{"compound": "Ni4CaO8", "space_group": "R-3m, No. 166", "system": "Ca vacancy diffusion, ion charge: 2, path: the easiest", "method": "r2SCAN+U on a learned potential's paths", "migration energy ΔE_m [eV]": 0.66}